At the r2SCAN level, Sc6AgTe2 (Pnma) shows an electronic DOS at the Fermi energy of 0.83 per eV per atom.
At the r2SCAN level, monoclinic Ca2Rh2Sn3 (C2/m) shows an electronic DOS at the Fermi energy of 0.45 per eV per atom.
According to r2SCAN, orthorhombic ZrTa3 (Cmmm) has an electronic DOS at the Fermi energy of 1.39 per eV per atom.
According to r2SCAN, monoclinic Ba3Pd4Zn2 (C2/m) has an electronic DOS at the Fermi energy of 0.51 per eV per atom.
At the r2SCAN level, Sr6Au3N (P21/c) shows an electronic DOS at the Fermi energy of 0.43 per eV per atom.
According to r2SCAN, Pt2ZnGa (P4/mmm) has an electronic DOS at the Fermi energy of 0.21 per eV per atom.
According to r2SCAN, Pt2AuB (R3m) has an electronic DOS at the Fermi energy of 0.28 per eV per atom.
At the r2SCAN+rVV10 level, tetragonal Ca8Sb5P (I-4) shows an electronic DOS at the Fermi energy of 0.64 per eV per atom.
According to r2SCAN, orthorhombic La2MgZn2 (Cmmm) has an electronic DOS at the Fermi energy of 0.98 per eV per atom.
According to r2SCAN+rVV10, trigonal LaHgTc2O8 (P-3m1) has an electronic DOS at the Fermi energy of 0.41 per eV per atom.
At the r2SCAN level, orthorhombic Ir2In3 (Immm) shows an electronic DOS at the Fermi energy of 0.39 per eV per atom.
According to r2SCAN, Hf3CrCo8 (R3m) has an electronic DOS at the Fermi energy of 0.96 per eV per atom.
According to r2SCAN, PtSbSe (P213) has an electronic DOS at the Fermi energy of 0.44 per eV per atom.
At the r2SCAN+rVV10 level, rhombohedral Pt3IrS8 (R-3m) shows an electronic DOS at the Fermi energy of 0.43 per eV per atom.
At the r2SCAN level, Zr2Ru5B2P (P4/mbm) shows an electronic DOS at the Fermi energy of 0.35 per eV per atom.
According to r2SCAN, ScIn (Cmcm) has an electronic DOS at the Fermi energy of 0.67 per eV per atom.
According to r2SCAN, Co4AgGa5 (P4/mmm) has an electronic DOS at the Fermi energy of 0.29 per eV per atom.
According to r2SCAN, orthorhombic FeRu5 (Amm2) has an electronic DOS at the Fermi energy of 0.74 per eV per atom.
At the r2SCAN level, L12 TiCo3 (Pm-3m) shows an electronic DOS at the Fermi energy of 0.85 per eV per atom.
According to r2SCAN, hexagonal SrNi2Cu3 (P6/mmm) has an electronic DOS at the Fermi energy of 0.44 per eV per atom.
According to r2SCAN+rVV10, tetragonal Tl2GeTe5 (P4/mbm) has an electronic DOS at the Fermi energy of 0.029 per eV per atom.
According to r2SCAN, tetragonal TmFe2B2 (I4/mmm) has an electronic DOS at the Fermi energy of 0.30 per eV per atom.
According to r2SCAN, rhombohedral CrTi3S6 (R-3) has an electronic DOS at the Fermi energy of 0.42 per eV per atom.
According to r2SCAN, orthorhombic Nb3V2Rh (Cmmm) has an electronic DOS at the Fermi energy of 0.63 per eV per atom.
At the r2SCAN level, La3Pt4Sb4 (Immm) shows an electronic DOS at the Fermi energy of 0.30 per eV per atom.
According to r2SCAN, Mg2Pd2Zn3 (C2/m) has an electronic DOS at the Fermi energy of 0.35 per eV per atom.
At the r2SCAN level, hexagonal Zr4AlC3 (P6_3/mmc) shows an electronic DOS at the Fermi energy of 0.18 per eV per atom.
According to r2SCAN, Sc4Zn2Al5 (P2/m) has an electronic DOS at the Fermi energy of 0.64 per eV per atom.
At the r2SCAN level, Rh4SiB (C2/c) shows an electronic DOS at the Fermi energy of 0.56 per eV per atom.
According to r2SCAN, orthorhombic Ca6In5 (Immm) has an electronic DOS at the Fermi energy of 0.52 per eV per atom.
According to r2SCAN, hexagonal Ca5Rh19P12 (P-62m) has an electronic DOS at the Fermi energy of 0.59 per eV per atom.
According to r2SCAN, monoclinic Ba3Ni4Ga2 (C2/m) has an electronic DOS at the Fermi energy of 0.64 per eV per atom.